At the HSE06 level, the N-N pair (N_i–N_i) in monoclinic HfO2 shows a metastable ε(4+/5+) − E_v of 0.22 eV, a metastable E_c − ε(4+/5+) of 5.47 eV, a metastable ε(3+/4+) − E_v of 1.76 eV, a metastable E_c − ε(3+/4+) of 3.93 eV, a metastable ε(2+/3+) − E_v of 0.28 eV and a metastable E_c − ε(2+/3+) of 5.41 eV.